DFT results

Cs2SnCl6(110) [Fm-3m] with a GeTe(11-20) [R3m] overlayer by r2SCAN+rVV10 => work of separation per unit area 0.150 J/m2, shortest nearest-neighbor distance across the interface 3.42 Å, interface dipole (ID) 0.0220 eV
RbF(100) [Fm-3m] with a Ta(110) [Im-3m] overlayer by r2SCAN+rVV10 (remark: this method failed a lab check: work of separation) => work of separation per unit area 0.558 J/m2
Sb(0001) on top of rock salt-structured MgO(110) by r2SCAN+rVV10 (remark: this method failed a lab check: a work of adhesion's change between two substrates) => interface separation energy 0.560 J/m2, Wad (capped at 2γ_metal) 0.557 J/m2, angle of contact 31.4 degrees
F-43m BeTe(100) on F-43m CuBr(100), fit 2 by r2SCAN+rVV10 => work of separation per unit interface area 1.36 J/m2, distance between the closest film and substrate atoms 2.39 Å, interfacial dipole step Δ_dip 0.17 eV
LiGa(110) [Fd-3m] with a Sn(110) [I4_1/amd] overlayer by r2SCAN+rVV10 => work of separation per unit area 1.39 J/m2, shortest nearest-neighbor distance across the interface 2.72 Å, contact potential difference (CPD) 0.499 eV
AlAs(110) [F-43m] with an AlInP2(112) [P-4m2] [zincblende (110)] overlayer by r2SCAN+rVV10 => work of separation per unit interface area 2.00 J/m2, distance between the closest film and substrate atoms 2.36 Å, interfacial dipole step Δ_dip 0.00 eV
Sr2SnS4(010) [Ama2] with a Cu(110) [Fm-3m] overlayer by r2SCAN+rVV10 (remark: this method failed a lab check: work of separation) => work of separation per unit area 0.91 J/m2
NbAu2(10-10) [P6/mmm] with a Pt(111) [Fm-3m] overlayer by r2SCAN+rVV10 => work of separation per unit area 5.45 J/m2, shortest nearest-neighbor distance across the interface 2.68 Å, contact potential difference (CPD) 1.80 eV
Zr(0001) on top of fluorite-structured ThO2(110) by r2SCAN+rVV10 (remark: this method failed a lab check: a work of adhesion's change between two substrates) => interface separation energy 1.68 J/m2, Wad (capped at 2γ_metal) 1.68 J/m2, angle of contact 97.9 degrees
Pm-3m Ni3Si(111) on Pm-3m SmRh(111) by r2SCAN+rVV10 => work of separation per unit area 3.48 J/m2, shortest nearest-neighbor distance across the interface 2.33 Å, contact potential difference (CPD) 1.36 eV
Fd-3m Si(100) on P-3m1 La2O2Se(01-11) by r2SCAN+rVV10 => work of separation per unit area 1.14 J/m2, shortest nearest-neighbor distance across the interface 1.70 Å, interface dipole (ID) 2.04 eV
ZnSnSb2(110) [I-42d] with a NiSi(111) [Pnma] overlayer by r2SCAN+rVV10 (remark: this method failed a lab check: work of separation) => work of separation per unit area 1.75 J/m2
In(101) on top of TaN-ended ε-Fe2N-structured Ta2N(11−21) by r2SCAN+rVV10 => interface separation energy 2.32 J/m2, Wad (capped at 2γ_metal) 1.03 J/m2, angle of contact 0 degrees, equilibrium interface separation deq 2.29 Å
BAsO4(100) [I-4] with a TiW(100) [Fd-3m] [bcc (100)] overlayer by r2SCAN+rVV10 (remark: this method failed a lab check: work of separation) => work of separation per unit area 4.09 J/m2
CaCl2(010) [Pnnm] with an AlP(100) [F-43m] overlayer by r2SCAN+rVV10 => work of separation per unit area 0.967 J/m2, shortest nearest-neighbor distance across the interface 2.20 Å, interface dipole (ID) 0.571 eV
Ti(0001) on top of V-ended A15-structured V3Si(111) by r2SCAN+rVV10 => interface separation energy 4.33 J/m2, Wad (capped at 2γ_metal) 4.33 J/m2, angle of contact 37 degrees, equilibrium interface separation deq 1.82 Å